Simulation summary

monoclinic Sc2NiGe3 [Cm] by DFT (r2SCAN) => bulk modulus 105 GPa
Ti2ZrN3 [I4/mmm] by DFT (PBEsol) => bulk modulus 275 GPa
orthorhombic hafnium digermanide [Fddd] by DFT (r2SCAN) => bulk modulus 123 GPa
tetragonal Zr4PdAg [P4/mmm] by DFT (r2SCAN) => bulk modulus 118 GPa
Co2Mn3Fe(PO4)6 [P1] by r2SCAN+U => bulk modulus 148 GPa
orthorhombic Y5AsS4 [Immm] by DFT (r2SCAN) => bulk modulus 95 GPa
C14H23NOSi [P-1] by r2SCAN+rVV10 => bulk modulus 9 GPa
cubic DyMg3 [Fm-3m] by DFT (r2SCAN) => bulk modulus 43 GPa
Sr2AuAl [P21/m] by DFT (r2SCAN) => bulk modulus 35 GPa
La6NiSn2 [P-62m] by DFT (r2SCAN) => bulk modulus 44 GPa
tetragonal LaFeO4 [I4_1/amd] by r2SCAN+U => bulk modulus 105 GPa
CH4LiN3 [P21/c] by r2SCAN+rVV10 => bulk modulus 33 GPa